Calculated properties

Within DFT (r2SCAN), LiRu7N2 in R3m is found to have a TDDFT reflectance at 58.4 nm of 27.5 %, a TDDFT reflectance at 30.4 nm of 1.11 %, an attenuation length at a wavelength of 58.4 nm from time-dependent DFT of 4.2 nm and an attenuation length at a wavelength of 30.4 nm from time-dependent DFT of 18.4 nm.